BEEF-vdW gives Pt₃Cd in P4/mmm an elastic Debye temperature of 226.7 K.